We ran r2SCAN+rVV10 on rubidium magnesium neptunium sulfide (Rb$_{2}$MgNp$_{2}$S$_{6}$) in No. 12 and found that its CBM effective mass is 7.50 m₀.
We ran vdW-DF2 on Sr$_{2}$YSbO$_{6}$ in No. 148 and found that its CBM effective mass is 0.44 m₀.
When Ac$_{4}$O$_{2}$S$_{3}$F$_{2}$ in No. 164 is calculated with r2SCAN, the CBM effective mass is 0.83 m₀.
When LaHBr$_{2}$ in No. 160 is calculated with TASK, the CBM effective mass is 4.81 m₀.
When Ba2ThCd2Sb4 in C2/m is calculated with r2SCAN+rVV10, the CBM effective mass is 0.26 m₀.
When rubidium vanadium chloride (Rb$_{2}$VCl$_{6}$) in No. 71 is calculated with r2SCAN+U+rVV10, the CBM effective mass is 2.50 m₀.
When Zn$_{2}$(PO$_{4}$)(OH) in No. 58 is calculated with r2SCAN, the CBM effective mass is 0.43 m₀.
When CsSr2AtO6 in R3 is calculated with r2SCAN, the CBM effective mass is 1.20 m₀.
When Sr3NiO4 in Pm-3m (on the lattice of Sr3PbO4) is calculated with TASK (remark: doubtful), the CBM effective mass is 1.49 m₀.
We ran r2SCAN+rVV10 on CsGdZnTeSe2 in Cmcm and found that its CBM effective mass is 24.00 m₀.
We ran HISS on Bi$_{4}$AsPSe$_{3}$S in No. 8 (remark: doubtful) and found that its CBM effective mass is 0.21 m₀.
When IrPTe in No. 198 is calculated with LDA, the CBM effective mass is 0.57 m₀.
When hafnium titanium tin sulfide (Hf$_{2}$Ti$_{2}$SnS$_{10}$) in No. 12 is calculated with rev-vdW-DF2 (remark: doubtful), the CBM effective mass is 0.67 m₀.
When In$_{2}$AlGaSbAs$_{3}$ in No. 8 is calculated with SCAN+rVV10, the CBM effective mass is 0.04 m₀.
When lead zinc telluride (PbZnTe$_{2}$) in No. 156 is calculated with PBEsol, the CBM effective mass is 0.46 m₀.
When rubidium aluminum chloride (RbAlCl$_{6}$) in No. 1 is calculated with r2SCAN+D3(BJ)-ATM (remark: doubtful), the CBM effective mass is 3.72 m₀.
When Ba3AgNbS6 in R-3c is calculated with r2SCAN+rVV10, the CBM effective mass is 0.85 m₀.
When Al$_{3}$As$_{2}$Sb in No. 156 is calculated with TASK, the CBM effective mass is 0.32 m₀.
We ran HSEsol on HgBr in I4/mmm and found that its CBM effective mass is 0.36 m₀.
When C$_{10}$H$_{8}$BrNO$_{3}$ in No. 4 is calculated with r2SCAN+rVV10, the CBM effective mass is 5.40 m₀.
When copper chromium oxide (CuCr$_{3}$O$_{8}$) in No. 12 is calculated with r2SCAN+U, the CBM effective mass is 3.50 m₀.
When LiHg2Br5 in P1 is calculated with r2SCAN+rVV10, the CBM effective mass is 0.59 m₀.
When K$_{4}$P$_{2}$O$_{6}$·4H$_{2}$O in No. 9 is calculated with r2SCAN, the CBM effective mass is 0.73 m₀.
When Mg2ZrPbO6 in R3 is calculated with WC, the CBM effective mass is 0.51 m₀.
We ran r2SCAN+rVV10 on rubidium silver aluminum antimonide (Rb$_{2}$AgAlSb$_{2}$) in No. 72 and found that its CBM effective mass is 0.25 m₀.
We ran PBEsol on In$_{2}$SnGeO$_{7}$ in No. 8 and found that its CBM effective mass is 0.22 m₀.
We ran r2SCAN+rVV10 on BiPS$_{4}$ in No. 73 and found that its CBM effective mass is 0.49 m₀.
We ran r2SCAN+rVV10 on rubidium silver uranium sulfide (Rb$_{2}$AgU$_{3}$S$_{8}$) in No. 8 and found that its CBM effective mass is 1.30 m₀.
We ran PBEsol+D3(BJ) on BTe3O3F15 in P63/m (+3% biaxial strain in the (0001) plane) and found that its CBM effective mass is 2.01 m₀.
We ran PBEsol on La$_{2}$NbAsO$_{8}$ in No. 119 and found that its CBM effective mass is 0.87 m₀.
When CuBiSF2 in Cmcm is calculated with r2SCAN, the CBM effective mass is 0.43 m₀.
We ran r2SCAN+rVV10 on RbKNa2Te2 in P4mm and found that its CBM effective mass is 0.25 m₀.